Simulation summary

HgGa$_2$TeS$_3$ (#1) was studied in r2SCAN+rVV10, where its energy above hull equals 52 meV/atom, its cohesive energy equals 3.22 eV/atom, its density equals 5.39 g/cm³ and its formation energy with spin-orbit coupling equals -0.578 eV/atom.